DFT results

When Cu3Se2 in P4mm is calculated with GGA-PBE, the cell volume is 87.05 Å³, the number of atoms in the cell is 5 and the volume per atom is 17.41 Å³.